1. Ge3Sb4O12 (I-43d): r2SCAN meta-GGA cell volume (76 atoms) 1175 Å³
2. Ge6Si6PS26 (P1): r2SCANh conventional cell volume 1810 Å³, number of formula units Z 2, volume per atom 23.20 Å³
3. InVO3 (R-3): PBEsol+U volume of the unit cell (hexagonal axes) 660.4 Å³, number of formula units Z 6, volume per atom 22.01 Å³
4. K2Pb2TeSe2 (Fdd2): r2SCAN+rVV10 unit-cell volume 1802 Å³, number of formula units Z 8
5. Zr15Ag2Hg2Sb (R-3c): r2SCAN+rVV10 volume of the conventional unit cell (hexagonal axes) 2563 Å³, number of formula units Z 6
6. CsPbAsS4 (P21): r2SCAN+rVV10 unit-cell volume 404.7 Å³, number of formula units Z 2, volume per atom 28.91 Å³
7. CoNiTi2O6 (R3): rigid-ion Morse (force field) (remark: not the ground state) unit-cell volume (hexagonal axes) 314.8 Å³, number of atoms in the cell 30, volume per atom 10.49 Å³
8. TiWCN (R3m): DFT (PBE) unit cell volume (hexagonal axes, Z = 3) 121.8 Å³, volume per atom 10.15 Å³
9. LiVPtZn (F-43m): SCAN unit cell volume (Z = 4) 207.7 Å³
10. BiO2 (Fm-3m): DFT (PBE) unit cell volume (12 atoms) 168.0 Å³, volume per atom 14.00 Å³
11. YPb2 (I4/mmm): r2SCAN meta-GGA unit cell volume (6 atoms) 172.9 Å³
12. VAg2As2 (C2/m): r2SCAN+rVV10 unit cell volume 337.6 Å³, number of formula units Z 4